| Compound | Symmetry | Functional | Result |
|---|---|---|---|
| intermetallic LaTi2Mn3 | P4/mmm, #123 | MACE-MPA-0 (machine-learned potential) | cell volume V (Z = 1) 101.8 Å³ |
| KCdP (potassium cadmium phosphide) | P4/nmm, #129 | HSEsol | unit cell volume (6 atoms) 150.0 Å³ |